Simulation summary

Compound & Functional & Valence offset (film less substrate) [eV] & Conduction offset (film less substrate) [eV] \\
\hline
AlSb (111)B/MoSe2 (0001) & r²SCAN+rVV10 with HSE06 band edges & -0.0374 & 0.115 \\